Computed values

Co3 Sn2 Y1 (space group P6/mmm) | DFT-r2SCAN | theoretical fundamental gap including spin–orbit effects 0.00 eV
Mg1 O3 Zr1 (space group R3c) | r2SCAN shifted to the HSE06 gap | photon energy hν at the 1 per micron onset of direct absorption 6.47 eV | theoretical blueshift of the absorption onset from the bandgap 0.01 eV | photon energy hν at the 10 per micron onset of direct absorption 6.59 eV | optical absorption coefficient for vertical transitions at a wavelength of 589 nm 0.00 per μm | ideal PCE at 0.5 μm absorber thickness (direct transitions only) 0.0 %
Al2 Au1 Ba1 Si1 (space group I4mm) | DFT-r2SCAN | unsigned quadrupole coupling constant (QCC) of Al 7.25 MHz | highest Al NQR frequency 2.04 MHz | EFG asymmetry parameter η at the Si site 0.00
Ca1 F6 Pb1 (space group Fm-3m), Sb substituting for Pb, in equilibrium with the phases into which the crystal would decompose | r2SCAN with HSE06 band edges (remark: further charges may be stable) | midgap formation energy -0.03 eV
Ac1 Li1 Si1 (space group P63/mmc) | DFT-r2SCAN | reflectance at 450 nm 34 % | reflectance at 550 nm 42 % | reflectance at 633 nm 49 % | reflectance at 650 nm 48 %
As1 Co1 V1 (space group Pnma) | r2SCAN, Reuss's bound at 300 K | r2SCAN-calculated K_Reuss at 300 K 161.6 GPa
AgZrTiS4 (space group Imm2) | DFT-r2SCAN | magnetization M 0.13 μB per atom
SrMgF4 (space group Cmc21), Sc on Mg's site | r2SCAN with HSE06 band edges | 300 K emission peak width (FWHM) for capture of a VBM hole by the 0 charge state 0.85 eV
Ba1 O9 Rb1 Sc1 Si3 (space group P21/c), O vacancy, site 4e at 0.1 0.71 0.0 | DFT-HSE06 (remark: further charges may be stable) | (+/2+) level relative to the valence band maximum 3.27 eV | (+/2+) level's depth below the conduction band minimum 3.23 eV | (0/+) level relative to the valence band maximum 3.36 eV | (0/+) level's depth below the conduction band minimum 3.15 eV
double perovskite Ba2MnWO6 | r2SCAN+U with the gap of HSE06, with independent particles | extinction coefficient κ of the film at a wavelength of 365 nm 0.03 | 365 nm refractive index (RI) of the film 2.37
Hf5 N4 (space group I4/m) | BLYP | density of electronic states g(E) within roughly 0.2 eV on either side of the Fermi level 0.434 states/eV per atom
Ag5 Ga4 Sr2 (space group Fmmm) | DFT-r2SCAN | real part of the dielectric function at 633 nm -11 | dielectric loss factor ε″ at 633 nm wavelength 15
A15 Nb3Ir | DFT-r2SCAN | elastic shear modulus 111 GPa | modulus of elasticity 287 GPa | Poisson's ratio ν 0.30 | volumetric mass density 11.5 g/cm^3 | bulk modulus B 234 GPa | universal elastic anisotropy (A_U) 0.50; vs observed: density = 11.52 g/cm³
O6 Te1 W1 (space group R-3) | evGW0@r2SCAN | theoretical minimum direct band gap 4.207 eV
Na2AgP (space group Cmcm) | DFT-HSE06 | theoretical band gap 1.27 eV
C9H5ClINO (space group P21/c) | r2SCAN+rVV10 | N 2p orbital occupancy per atom 3.2 | occupied N 2p band centre relative to the VBM -4.12 eV | I 5p orbital occupancy per atom 4.8 | occupied I 5p band centre relative to the VBM -1.80 eV | Cl 3p orbital occupancy per atom 5.0 | occupied Cl 3p band centre relative to the VBM -3.93 eV
SrCuNi2F8 (space group Cmmm) | r2SCAN+U | stiffness matrix element C44 9.6 GPa | stiffness matrix element C55 41.6 GPa | stiffness matrix element C66 8.6 GPa
chalcopyrite MgSnAs2 (space group I-42d), electron carriers | r2SCAN with spin–orbit coupling | Seebeck coefficient (1e+18 cm⁻³ doping, 600 K) -294 μV/K | Seebeck coefficient (1e+19 cm⁻³ doping, 600 K) -128 μV/K | Seebeck coefficient (1e+20 cm⁻³ doping, 600 K) -81 μV/K
P4/mbm YB4(110) on P4/nmm PrSF(001) | r2SCAN+rVV10 with HSE06 band edges (remark: this method failed a lab check: a barrier's change between two metals on one substrate; 4f levels left out) | Schottky barrier height for electrons -0.195 eV | Schottky barrier height for holes 2.27 eV
interface between MgY and 6H-SiC(000-1) | DFT-r2SCAN | specific interfacial energy 0.90 J m⁻²
ordered Al2Te0.5Se2.5 (space group C2) | evGW0@PBEsol | energy at which optical absorption first reaches 10 per micrometre 3.197 eV | optical reflectivity at a wavelength of 589 nm 29.46 % | refractive index at 589 nm 3.372 | k at 589 nm 0.092 | refractive index at 193 nm 2.603 | k at 193 nm 2.781
Ba2 Bi2 O2 Se3 (space group C2/m), at 300 K | r2SCAN+rVV10 | median mean free path (MFP) of heat-conducting phonons 11 nm | median group velocity v_g of the heat carriers 1.6 km s⁻¹ | median relaxation time τ of the heat carriers 7.7 ps
Ca1 Cl6 Li2 Mn1 (space group R3) | r2SCAN+U | mean atoms-in-molecules (AIM) basin volume for Li 3.8 Å^3 | mean atoms-in-molecules (AIM) basin volume for Ca 13.2 Å^3 | mean atoms-in-molecules (AIM) basin volume for Mn 11.6 Å^3 | mean atoms-in-molecules (AIM) basin volume for Cl 31.1 Å^3
Mg2 P4 Pb1 Si1 (space group I-4) | MACE-MPA-0 (machine-learned potential) | lowest optical phonon frequency at Γ (imaginary shown as negative) 83.18 1/cm
NbTa3Si2 (space group Fmm2), on the lattice of HfTa3Si2 | r2SCAN+SOC | density of electronic states g(E) within roughly 0.2 eV on either side of the Fermi level 0.469 states/eV per atom
Li3FeV(PO4)2F2 (space group P-1) | r2SCAN+U | electron DOS effective mass 10 m_e | conduction band effective density of states N_c at 300 K 8e+20 cm⁻³ | gap to the next-higher conduction band in the same spin channel 1.27 eV | valence band DOS mass 18 m_e | hole effective density of states (Nv) at 300 K 1.9e+21 cm⁻³ | ΔE to next VB (same spin) 0.64 eV
film of PtSb(10-10) on Hf(0001) | r2SCAN+rVV10 | W_sep 3.29 J m⁻² | minimum atom–atom distance between film and substrate 2.65 Å | V_CPD 0.03 eV
I1 K1 O4 (space group I41/a), O vacancy | DFT-HSE06 (remark: further charges may be stable) | (0/+) level relative to the valence band maximum 1.00 eV | (0/+) level's depth below the conduction band minimum 3.44 eV
Fe2(C2O4)(HPO4)2·4H2O (space group P21/c) | r2SCAN+U+rVV10 | magnetization M 0.00 μB per atom
As1 Cs1 O4 Tl2 (space group Imm2) | DFT-r2SCAN | hole effective mass along the b axis 0.63 m_e | hole effective mass along c 1.8 m_e | hole eff. mass (a direction) 6.3 m_e
S4 Y5 (space group R-3m) | DFT-r2SCAN | volume-normalised absorption cross-section of a small spherical particle in water over 400–700 nm 50 μm²/μm³ | volume-normalised absorption cross-section of a small spherical particle in water over 700–1350 nm 5.4 μm²/μm³
Zr6CS3 (space group P21/c) | DFT-r2SCAN | theoretical band gap 0.00 eV